First-principles data

## CaLaSe2 [I4_1/amd, No. 141], V_Ca^{0}, 32-atom host supercell, chemical potentials taken from the elemental phases
HSE06 results
remark: doubtful: it includes the strain energy of another functional's geometry
E_form: 1.68 eV

## TiGe2 on Ga2AsSb(110)
r2SCAN results
γ_int: 0.808 J m-2